DFT results

r2SCAN+rVV10 gives MoS4Sn (space group P-6m2, no. 187) a unit cell volume of 121.1 Å³ and a number of atoms in the cell of 6.

DFT (LDA) gives F6PdTa (space group Fm-3m, no. 225) a cell volume V of 585.4 Å³ and a number of atoms in the cell of 32.

DFT-PBEsol predicts that AsCd2MgP (space group P3m1, no. 156) has a cell volume V (Z = 1) of 104.9 Å³.

DFT-r2SCAN predicts that Li2S3Ti (space group P-1, no. 2) has a volume of the conventional unit cell of 197.0 Å³ and a number of formula units Z of 2.

DFT-r2SCAN gives Ba2GeO2S2 (space group P21/m, no. 11) a cell volume (Z = 2) of 315.7 Å³.

r2SCAN+rVV10 gives BaCuO3ScSrTe (space group P4/nmm, no. 129) a unit-cell volume of 285.4 Å³, a number of atoms in the cell of 16 and a volume per atom of 17.84 Å³.

PBE+D3 predicts that D022 Ni3V has a unit cell volume of 86.72 Å³ and a number of formula units Z of 2.

r2SCAN+rVV10 gives C4H8Br2O2Zn (space group P21/c, no. 14) a unit cell volume (Z = 4) of 805.1 Å³ and a volume per atom of 11.84 Å³.

r2SCANh predicts that M'-yttrium tantalate (space group P2/c, no. 13) has a volume of the unit cell of 146.4 Å³ and a number of atoms in the cell of 12.

DFT-r2SCAN gives Al4O15Sr6Y2 (space group C2, no. 5) a unit cell volume of 775.4 Å³, a number of atoms in the cell of 54 and a volume per atom of 14.36 Å³.

r2SCAN+rVV10 predicts that Ge3S4Sn (space group Pm, no. 6) has a unit cell volume of 175.2 Å³ and a number of formula units Z of 1.

r2SCAN+rVV10 predicts that BaBiPbTl (space group Pmmm, no. 47) has a unit-cell volume (4 atoms) of 132.0 Å³.

DFT-PBEsol gives Si3Sn (space group R3m, no. 160) a volume of the unit cell (hexagonal axes) of 279.8 Å³, a number of formula units Z of 3 and a volume per atom of 23.32 Å³.

DFT-PBE predicts that HfZrGe2O8 (space group I-4) has a cell volume (24 atoms) of 255.6 Å³ and a volume per atom of 10.65 Å³.

SevenNet-l3i5 (machine-learned potential) gives Mn4Ni (space group I4/m, no. 87) a unit cell volume (10 atoms) of 110.0 Å³.

DFT-r2SCAN predicts that Nb2O5 (space group C2/m) (remark: doubtful: a label or description may not fit the structure that was computed) has a cell volume of 241.1 Å³ and a number of formula units Z of 2.